Computed values

Sc2TeS2 [Immm], holes
functional: HSE06 + spin-orbit coupling
highest power factor over relaxation time (with a coefficient of at least 100 microvolt per K, 300 K): 3.3 ×10¹⁰ W/(m K² s)
highest power factor over relaxation time (with a coefficient of at least 100 microvolt per K, 600 K): 13 ×10¹⁰ W/(m K² s)

Y3TaO7 [C2221], holes
functional: r2SCAN + spin-orbit coupling
highest power factor over relaxation time (with a coefficient of at least 100 microvolt per K, 300 K): 6.6 ×10¹⁰ W/(m K² s)